SnPO3F [P21/c], interstitial F; HSE06; transition level above valence band (+1/-1): 1.75 eV; transition level below conduction band (+1/-1): 2.71 eV
LaMg₂N₄Nb [Pmn2₁, no. 31], point defect Zr_La; HSE06 (remark: further charges may be stable); transition level above valence band (+1/0): 3.19 eV; transition level below conduction band (+1/0): 0.31 eV
AlCa₃N₃ [P2₁/c, no. 14], point defect V_N, atomic position 4e: 0.34, 0.07, 0.68; DD-RSH-CAM; transition level above valence band (+3/+2): 0.71 eV; transition level below conduction band (+3/+2): 3.33 eV; transition level above valence band (+2/+1): 1.53 eV; transition level below conduction band (+2/+1): 2.50 eV; transition level above valence band (+1/0): 3.63 eV; transition level below conduction band (+1/0): 0.41 eV
disilicon dinitride oxide [Cmc2₁, no. 36], point defect P_Si; PBE0; transition level above valence band (+1/-1): 5.07 eV
hexagonal Ga2S3 [P61], P on S's site, site 6a at 0.0 0.35 0.87; r2SCAN with HSE06 band edges; transition level above valence band (+1/0): 0.20 eV; transition level below conduction band (+1/0): 2.72 eV; transition level above valence band (0/-1): 0.85 eV; transition level below conduction band (0/-1): 2.08 eV
double perovskite GeLa₂MgO₆, point defect Zr_La; HSE06; transition level above valence band (-2/-3): 5.87 eV; transition level below conduction band (-2/-3): 0.12 eV
indium(III) bromide [R-3, no. 148], point defect Mg_In; r2SCAN+rVV10 with HSE06 band edges (remark: further charges may be stable); transition level above valence band (0/-1): 1.43 eV; transition level below conduction band (0/-1): 2.38 eV
Al₂GeSe [I-42d, no. 122], point defect V_Se; HSE06 (remark: further charges may be stable); transition level above valence band (+2/0): 0.65 eV; transition level below conduction band (+2/0): 1.16 eV; transition level above valence band (0/-2): 1.32 eV; transition level below conduction band (0/-2): 0.49 eV
alpha-quartz silicon dioxide, nearest-neighbor S_O–Hf_Si pair; r²SCAN (remark: Hf_Si–S_O(+3) may not be converged; the host may rearrange around Hf_Si–S_O(+2)); transition level above valence band (+3/+2): -0.12 eV
Mg₃N₄W [Pmn2₁, no. 31], point defect W_N, crystallographic site 2a located at 0, 0.83, 0.14; r2SCAN with HSE06 band edges (remark: further charges may be stable); transition level above valence band (+1/-1): 3.45 eV; transition level below conduction band (+1/-1): 1.38 eV; transition level above valence band (-1/-2): 4.03 eV; transition level above valence band (-2/-3): 4.67 eV
BaSnS3 [Pnma], Ba vacancy; HSE06; transition level above valence band (+2/0): 0.72 eV; transition level below conduction band (+2/0): 0.97 eV; transition level above valence band (0/-2): 1.10 eV; transition level below conduction band (0/-2): 0.59 eV
3C-SiC [F-43m], Al on Si's site next to a vacancy of Si; HSE06 (remark: Al_Si–v_Si(-1) can rearrange into a lower defect; Al_Si–v_Si can rearrange into a lower defect); transition level above valence band (-1/-2): 1.81 eV; transition level below conduction band (-1/-2): 0.42 eV
BrClHg₂P [C2/m, no. 12], point defect V_Cl; r2SCAN+rVV10 with HSE06 band edges; transition level above valence band (+1/-1): 1.63 eV; transition level below conduction band (+1/-1): 0.51 eV
HgP₂ [Pna2₁, no. 33], point defect Hᵢ; r2SCAN with HSE06 band edges; transition level above valence band (+1/-1): 1.25 eV; transition level below conduction band (+1/-1): 0.66 eV
B3 beryllium telluride, point defect Teᵢ; r2SCAN with HSE06 band edges; transition level above valence band (+2/+1): 0.23 eV; transition level below conduction band (+2/+1): 2.47 eV; transition level above valence band (+1/0): 0.43 eV; transition level below conduction band (+1/0): 2.26 eV
Ba4Ga2O7 [P21/c], interstitial Ba; r2SCAN with HSE06 band edges (remark: further charges may be stable); transition level above valence band (+2/0): 4.00 eV; transition level below conduction band (+2/0): 1.04 eV